Calculated properties

B2 YTl by PET-OMAD-S (machine-learned potential) => cell volume V 52.04 Å³, number of formula units Z 1
SnCs2Cl2Br2 (space group I4/mmm) by DFT (r2SCAN) => conventional cell volume (Z = 2) 561.7 Å³
Pb3Br2F4 (space group I4/mmm) by r2SCAN+rVV10 => unit cell volume 365.8 Å³, number of formula units Z 2
Hg3Te2IBr (space group C2/m) by r2SCAN+rVV10 => unit cell volume 1856 Å³, number of formula units Z 8
Ta3MoS8 (space group P63/mmc) by r2SCAN+rVV10 => volume of the conventional unit cell 457.4 Å³, number of formula units Z 2
CoMgSi2O6 orthopyroxene by r2SCAN+U => unit cell volume (80 atoms) 840.0 Å³
PbCdMo4B4 (space group I-42m) by DFT (r2SCAN) => volume of the conventional unit cell 534.8 Å³, number of atoms in the cell 40
TlSe-type GaInTe2 by MACE-MPA-0 (machine-learned potential) => volume of the conventional unit cell 502.6 Å³, number of formula units Z 4
Ru5Ta (space group P-62m) by PET-OMAD-S (machine-learned potential) => cell volume V (Z = 1) 83.71 Å³, volume per atom 13.95 Å³
Nb2Ti6CN7 (space group Imm2) by DFT (r2SCAN) => cell volume (Z = 2) 316.8 Å³, volume per atom 9.900 Å³
Au2BaAs2 (space group P2_1/m) by DFT (PBEsol) => unit cell volume (10 atoms) 224.1 Å³
RuN3O3I (space group P63mc) by HSE06+D3 => volume of the conventional unit cell 343.8 Å³, number of formula units Z 2, volume per atom 21.48 Å³
Ti2PbBaO6 (space group P4/mmm) by PET-OMAD-S (machine-learned potential) => cell volume 123.0 Å³, number of formula units Z 1
Ru5Rh (space group P-6m2) by DFT (PBE) => cell volume V (Z = 1) 83.18 Å³, volume per atom 13.86 Å³
NaCa13Cm(O2)15 (space group I4) by DFT (r2SCAN) => unit cell volume 1112 Å³, number of atoms in the cell 90
K6OSe2 (space group P-3m1) by DFT (r2SCAN) => volume of the unit cell (9 atoms) 257.7 Å³, volume per atom 28.64 Å³
Al2In3As4Sb (space group R3m) by DFT (PBEsol) => unit cell volume (hexagonal axes) 814.7 Å³, number of formula units Z 3
Li3Mg (space group Fm-3m) by PET-OMAD-S (machine-learned potential) => unit cell volume (Z = 4) 318.6 Å³
D023 ZrAl3 (space group I4/mmm) by EAM (force field) => unit cell volume 295.6 Å³, number of formula units Z 4
Pd2LiB2 (space group I4/mmm) by DFT (r2SCAN) => unit-cell volume 114.0 Å³, number of formula units Z 2
Ag3Ce2KS6 (space group C2/m) by r2SCAN+rVV10 => cell volume 560.4 Å³, number of formula units Z 2
InGaO3 (space group Pm-3m) by DFT (PBEsol) => volume of the conventional unit cell (5 atoms) 56.74 Å³
MgCN2 (space group R-3m) by r2SCAN+rVV10 => unit cell volume (hexagonal axes) 129.1 Å³, number of atoms in the cell 12
Sn3GaHf5 (space group P6_3/mcm) by r2SCAN+rVV10 => conventional cell volume (Z = 2) 367.7 Å³